Formula  Symmetry  Method  Result
magnesium silicon nitride  R3m, no. 160  DFT-PBE  volume of the unit cell (hexagonal axes) 132.8 Å³; number of atoms in the cell 12
HfNiSi₂  P4/mmm, no. 123  PET-OMat-S (machine-learned potential)  volume of the unit cell (Z = 1) 57.35 Å³
dolomite calcium magnesium dicarbonate  -  r²SCAN+rVV10  volume of the unit cell (hexagonal axes) 315.3 Å³; number of atoms in the cell 30
Zn4TeSe3  P-43m  PBEsol+D3  volume of the unit cell 188.8 Å³; number of formula units Z 1; volume per atom 23.60 Å³
EuRh₂Ge₂  I4/mmm, no. 139  DFT-r2SCAN  volume of the unit cell 183.5 Å³; number of atoms in the cell 10
Mo6AlPt  Pm-3  DFT-PBE  volume of the unit cell (Z = 1) 124.2 Å³; volume per atom 15.52 Å³
Ba₃MoOSe₄  P4/mmm, no. 123  DFT-r2SCAN  volume of the unit cell (9 atoms) 232.2 Å³; volume per atom 25.80 Å³
B11 TiAg  -  optB88-vdW  volume of the unit cell 68.93 Å³; number of formula units Z 2